HSE06+D3 gives HgSiSb2 [I-42d] a magnetic moment per atom of 0.00 μB/atom.
r2SCAN gives CaLa3H8 [Pm-3m, cubic] (remark: the magnetic order is undecided) a magnetic moment per atom of 0.07 μB/atom.
r2SCAN predicts that Y6In2O [P-3m1, trigonal] has a magnetic moment per atom of 0.38 μB/atom.
r2SCAN+rVV10 gives NbGaSn2 [I-42d, tetragonal] a magnetic moment per atom of 0.00 μB/atom.
r2SCAN predicts that BaSr2IrO6 [P21/c] has a magnetic moment per atom of 0.00 μB/atom.
HSEsol gives GdPt2 [Fd-3m, cubic] (remark: in its own antiferromagnetic order) a magnetic moment per atom of 0.00 μB/atom. As measured, it has a saturation moment per atom of 2.26 μB.
r2SCAN predicts that CaFeAuSi2 [I-4m2, tetragonal] (remark: not the ground state) has a magnetic moment per atom of 0.52 μB/atom.
r2SCAN+U predicts that NaCe2TaO6 [P21/c] has a magnetic moment per atom of 0.20 μB/atom.
r2SCAN+U+rVV10 predicts that FeCl2F [Immm, orthorhombic] has a magnetic moment per atom of 0.00 μB/atom.
HSE06+D3 gives TlAlSb2 [I-42d] a magnetic moment per atom of 0.00 μB/atom.
r2SCAN gives half-Heusler lanthanum platinum bismuthide a magnetic moment per atom of 0.00 μB/atom.
r2SCAN gives Cu2NiAlS4 [C2, monoclinic] a magnetic moment per atom of 0.00 μB/atom.